compound, space group, method, remark, result
Li8Sb2O8(O2), P-1, r2SCAN, -, conventional cell volume 189.6 Å³; number of formula units Z 1; volume per atom 9.480 Å³
tetragonal Sc₃BiTe₂, "I4/mmm, #139", PBEsol, -, conventional cell volume (Z = 2) 300.2 Å³
rhombohedral SnS₂, "R3̄m, #166", r²SCAN+rVV10, -, "conventional cell volume (hexagonal axes, 27 atoms) 623.4 Å³; volume per atom 23.09 Å³"
rhombohedral Zr₂W₃Al, "R3̄m, #166", PBEsol, -, conventional cell volume (hexagonal axes) 319.7 Å³; number of formula units Z 3
Li3Pt5, P-6m2, r²SCAN+rVV10, -, conventional cell volume (Z = 1) 111.8 Å³
rhombohedral NaYbS₂, "R3̄m, #166", optB86b-vdW, -, "conventional cell volume (hexagonal axes, 12 atoms) 262.0 Å³"
monoclinic Ta₃WAs₄, "Cc, #9", PBEsol, -, conventional cell volume (Z = 4) 545.6 Å³
tetragonal BaCuSb₂, "P4/nmm, #129", r2SCAN, -, conventional cell volume 233.0 Å³; number of formula units Z 2
monoclinic TaNb₃As₄O₂₀, "Pm, #6", PBE, -, conventional cell volume 455.9 Å³; number of formula units Z 1
Y2Al3S6, C2, PBEsol, -, conventional cell volume 435.2 Å³; number of formula units Z 2
tetragonal MgHgS₂, "P4̄m2, #115", PBEsol, -, conventional cell volume 95.65 Å³; number of formula units Z 1
Al3BP3Sb, Amm2, PBEsol, -, conventional cell volume 318.1 Å³; number of formula units Z 2
rhombohedral Pb₄HgSe₂Te₃, "R3m, #160", GFN1-xTB (tight binding), -, conventional cell volume (hexagonal axes) 833.4 Å³; number of formula units Z 3; volume per atom 27.78 Å³
orthorhombic CaIn₂O₂, "Ibam, #72", r2SCAN, -, conventional cell volume (Z = 4) 389.4 Å³
rhombohedral ScRuNi₂O₆, "R3, #146", PBE, not the ground state, conventional cell volume (hexagonal axes) 316.1 Å³; number of atoms in the cell 30; volume per atom 10.54 Å³
CuPt-ordered InGaSb₂, -, LAK, -, conventional cell volume (hexagonal axes) 409.7 Å³; number of atoms in the cell 12
antiperovskite Sr3SnO, Pm-3m, PBE+D3, -, conventional cell volume (Z = 1) 136.8 Å³
rhombohedral CsNaPtH₂, "R3m, #160", SevenNet-l3i5 (machine-learned potential), doubtful: it relaxed to a cell whose proportions differ from the given one's by over 8%, "conventional cell volume (hexagonal axes, Z = 3) 416.4 Å³"
rhombohedral Yb₂Ni₇, "R3̄m, #166", r2SCAN, -, "conventional cell volume (hexagonal axes, Z = 6) 734.9 Å³"
monoclinic Ge₂TeS, "P2₁/m, #11", r²SCAN+rVV10, -, conventional cell volume 192.5 Å³; number of atoms in the cell 8
trigonal In₂GaSbAs₂, "P3m1, #156", SevenNet-0 (machine-learned potential), -, conventional cell volume 178.7 Å³; number of formula units Z 1
orthorhombic Nb₃B₂N, "Cmmm, #65", r2SCAN, -, conventional cell volume 135.8 Å³; number of formula units Z 2
orthorhombic GaAlPAs, "Pmm2, #25", GFN1-xTB (tight binding), -, conventional cell volume (4 atoms) 88.84 Å³
trigonal SnGe₃, "P3m1, #156", GFN1-xTB (tight binding), -, conventional cell volume 104.6 Å³; number of atoms in the cell 4